DFT results

formula, space group, functional, result
Y2CoIr3P4, #115, r²SCAN, "electrons per atom (filled shells, P 3p) 3.6; band centre from the Fermi level (filled shells, P 3p) -5.28 eV"
γ-Hf(H2PO4)(PO4)·2H2O, -, r²SCAN+rVV10, "electrons per atom (filled shells, Hf 5d) 1.7; band centre from the valence band top (filled shells, Hf 5d) -3.89 eV; electrons per atom (filled shells, H 1s) 0.4; band centre from the valence band top (filled shells, H 1s) -6.63 eV; electrons per atom (filled shells, P 3p) 1.0; band centre from the valence band top (filled shells, P 3p) -5.21 eV"
Fe2Co3Zn, #65, r²SCAN, "electrons per atom (filled shells, Fe 3d) 6.7; band centre from the Fermi level (filled shells, Fe 3d) -3.27 eV; electrons per atom (filled shells, Co 3d) 7.9; band centre from the Fermi level (filled shells, Co 3d) -2.56 eV; electrons per atom (filled shells, Zn 3d) 9.9; band centre from the Fermi level (filled shells, Zn 3d) -7.56 eV"
Cu4TeSe2S, #82, r²SCAN, "electrons per atom (filled shells, Se 4p) 4.8; band centre from the Fermi level (filled shells, Se 4p) -3.23 eV; electrons per atom (filled shells, S 3p) 4.9; band centre from the Fermi level (filled shells, S 3p) -3.63 eV"
ScMo13P9, #187, r²SCAN, "electrons per atom (filled shells, Sc 3d) 1.8; band centre from the Fermi level (filled shells, Sc 3d) -2.80 eV; electrons per atom (filled shells, Mo 4d) 5.4; band centre from the Fermi level (filled shells, Mo 4d) -3.14 eV; electrons per atom (filled shells, P 3p) 3.4; band centre from the Fermi level (filled shells, P 3p) -5.20 eV"
Ta8O13(SO4)8, R-3, r²SCAN, "electrons per atom (filled shells, Ta 5d) 2.2; band centre from the valence band top (filled shells, Ta 5d) -6.58 eV; electrons per atom (filled shells, S 3p) 1.2; band centre from the valence band top (filled shells, S 3p) -8.72 eV; electrons per atom (filled shells, O 2p) 4.7; band centre from the valence band top (filled shells, O 2p) -5.21 eV"
La8As3P4, #12, r²SCAN+rVV10, "electrons per atom (filled shells, La 5d) 2.0; electrons per atom (filled shells, La 4f) 0.2; band centre from the Fermi level (filled shells, La 4f) -1.92 eV; electrons per atom (filled shells, As 4s) 1.5; band centre from the Fermi level (filled shells, As 4s) -10.19 eV; electrons per atom (filled shells, As 4p) 3.8"
Zr2PdPtAl2, #187, r²SCAN, "electrons per atom (filled shells, Al 3p) 2.3; band centre from the Fermi level (filled shells, Al 3p) -3.07 eV"
β-lithium metatitanate, #15, r²SCAN, "electrons per atom (filled shells, Ti 3d) 2.0; band centre from the valence band top (filled shells, Ti 3d) -3.01 eV; electrons per atom (filled shells, O 2p) 5.1; band centre from the valence band top (filled shells, O 2p) -2.01 eV"
La2AgAl, #25, r²SCAN, "electrons per atom (filled shells, Al 3p) 2.1; band centre from the Fermi level (filled shells, Al 3p) -1.54 eV"
Y2CoGa, #38, r²SCAN, "electrons per atom (filled shells, Ga 4p) 2.5; band centre from the Fermi level (filled shells, Ga 4p) -1.95 eV"
Cs2Am(AsO4)2, #141, r²SCAN, "electrons per atom (filled shells, As 4s) 0.5; band centre from the valence band top (filled shells, As 4s) -7.99 eV; electrons per atom (filled shells, As 4p) 1.2; band centre from the valence band top (filled shells, As 4p) -4.39 eV; electrons per atom (filled shells, O 2p) 4.9; band centre from the valence band top (filled shells, O 2p) -2.13 eV"
KSn4(PO4)3, #161, r²SCAN, "electrons per atom (filled shells, K 3p) 6.0; band centre from the valence band top (filled shells, K 3p) -11.39 eV; electrons per atom (filled shells, Sn 5s) 1.6; band centre from the valence band top (filled shells, Sn 5s) -3.36 eV; electrons per atom (filled shells, Sn 5p) 1.1; band centre from the valence band top (filled shells, Sn 5p) -2.96 eV"
C14H20N2O2, #14, r²SCAN+rVV10, "electrons per atom (filled shells, N 2p) 3.3; band centre from the valence band top (filled shells, N 2p) -4.83 eV"
Hf2Ni4GaAl, P-3m1, r²SCAN, "electrons per atom (filled shells, Ga 4p) 2.6; band centre from the Fermi level (filled shells, Ga 4p) -3.24 eV; electrons per atom (filled shells, Al 3p) 2.5; band centre from the Fermi level (filled shells, Al 3p) -3.09 eV"
UCl3F, C2/m, r²SCAN+rVV10, "electrons per atom (filled shells, F 2p) 5.4; band centre from the valence band top (filled shells, F 2p) -5.60 eV"
Y4Co3Al16, #123, r²SCAN, "electrons per atom (filled shells, Y 4d) 2.6; band centre from the Fermi level (filled shells, Y 4d) -2.53 eV; electrons per atom (filled shells, Co 3d) 8.1; band centre from the Fermi level (filled shells, Co 3d) -1.81 eV; electrons per atom (filled shells, Al 3p) 2.1; band centre from the Fermi level (filled shells, Al 3p) -3.26 eV"
Rb2KCrF6, I4/m, r²SCAN+U, "electrons per atom (filled shells, Rb 4p) 6.0; band centre from the valence band top (filled shells, Rb 4p) -9.25 eV; electrons per atom (filled shells, K 3p) 6.0; band centre from the valence band top (filled shells, K 3p) -11.73 eV; electrons per atom (filled shells, Cr 3d) 3.9; band centre from the valence band top (filled shells, Cr 3d) -2.06 eV"
Sr2PtH6, #64, r²SCAN, "electrons per atom (filled shells, Pt 5d) 9.1; band centre from the valence band top (filled shells, Pt 5d) -3.19 eV; electrons per atom (filled shells, H 1s) 1.4; band centre from the valence band top (filled shells, H 1s) -3.47 eV"
Rb2NaRhH6, #164, r²SCAN, "electrons per atom (filled shells, Rb 4p) 6.0; band centre from the valence band top (filled shells, Rb 4p) -10.18 eV; electrons per atom (filled shells, Rh 4d) 8.4; band centre from the valence band top (filled shells, Rh 4d) -0.89 eV; electrons per atom (filled shells, H 1s) 1.3; band centre from the valence band top (filled shells, H 1s) -1.79 eV"
Hf5Ti, P-62m, r²SCAN, "electrons per atom (filled shells, Hf 5d) 3.1; band centre from the Fermi level (filled shells, Hf 5d) -1.78 eV; electrons per atom (filled shells, Ti 3d) 2.8; band centre from the Fermi level (filled shells, Ti 3d) -1.34 eV"
MgSnAsP, #24, r²SCAN+rVV10, "electrons per atom (filled shells, Sn 5s) 1.3; band centre from the valence band top (filled shells, Sn 5s) -7.87 eV; electrons per atom (filled shells, Sn 5p) 2.2; electrons per atom (filled shells, As 4s) 1.7; band centre from the valence band top (filled shells, As 4s) -10.22 eV; electrons per atom (filled shells, As 4p) 4.1"
HfTiZn, #123, r²SCAN, "electrons per atom (filled shells, Hf 5d) 3.3; band centre from the Fermi level (filled shells, Hf 5d) -1.77 eV; electrons per atom (filled shells, Ti 3d) 3.0; band centre from the Fermi level (filled shells, Ti 3d) -1.35 eV; electrons per atom (filled shells, Zn 3d) 9.9; band centre from the Fermi level (filled shells, Zn 3d) -7.34 eV"
C14H10CuO4, #14, r²SCAN+rVV10, "electrons per atom (filled shells, Cu 3d) 9.2; band centre from the valence band top (filled shells, Cu 3d) -2.49 eV; electrons per atom (filled shells, H 1s) 0.7; band centre from the valence band top (filled shells, H 1s) -5.99 eV; electrons per atom (filled shells, C 2p) 2.7; band centre from the valence band top (filled shells, C 2p) -5.64 eV"
Ca6Pb2NH, #225, r²SCAN, "electrons per atom (filled shells, Pb 6s) 1.7; band centre from the valence band top (filled shells, Pb 6s) -8.04 eV; electrons per atom (filled shells, Pb 6p) 4.5; band centre from the valence band top (filled shells, Pb 6p) -1.17 eV; electrons per atom (filled shells, N 2p) 4.9; band centre from the valence band top (filled shells, N 2p) -2.68 eV"
Ca2SiSe4, #40, r²SCAN+rVV10, "electrons per atom (filled shells, Si 3p) 2.3; electrons per atom (filled shells, Se 4p) 4.9; band centre from the valence band top (filled shells, Se 4p) -1.98 eV"
V(NH3)3F3, P21/c, r²SCAN+U+rVV10, "electrons per atom (filled shells, F 2p) 5.6; band centre from the valence band top (filled shells, F 2p) -4.64 eV"
Ba3Pd2P3, Cmcm, r²SCAN+rVV10, "electrons per atom (filled shells, Ba 5p) 6.0; band centre from the Fermi level (filled shells, Ba 5p) -13.28 eV; electrons per atom (filled shells, Pd 4d) 9.4; band centre from the Fermi level (filled shells, Pd 4d) -2.82 eV; electrons per atom (filled shells, P 3p) 4.3; band centre from the Fermi level (filled shells, P 3p) -2.53 eV"
La2PtCu3, #25, r²SCAN, "electrons per atom (filled shells, Cu 3d) 9.7; band centre from the Fermi level (filled shells, Cu 3d) -3.09 eV"
vanadium tetrafluoride (VF4), #12, r²SCAN+U+rVV10, "electrons per atom (filled shells, V 3d) 2.7; band centre from the valence band top (filled shells, V 3d) -3.47 eV; electrons per atom (filled shells, F 2p) 5.5; band centre from the valence band top (filled shells, F 2p) -3.60 eV"
LaMnNi3Al, P-6m2, r²SCAN, "electrons per atom (filled shells, La 5d) 2.5; band centre from the Fermi level (filled shells, La 5d) -2.73 eV; electrons per atom (filled shells, La 4f) 0.2; band centre from the Fermi level (filled shells, La 4f) -1.81 eV; electrons per atom (filled shells, Mn 3d) 5.6; band centre from the Fermi level (filled shells, Mn 3d) -2.92 eV"
KCa2PuO6, #146, r²SCAN+U, "electrons per atom (filled shells, O 2p) 4.8; band centre from the valence band top (filled shells, O 2p) -1.62 eV"